Within PET-OMAD-S (machine-learned potential), MoVW2 (F-43m) is found to have a cell volume V (16 atoms) of 239.1 Å³. tetragonal lead chloride (PbCl2) (P4_2/mnm) was studied in PBE, where its cell volume V (Z = 2) equals 207.4 Å³.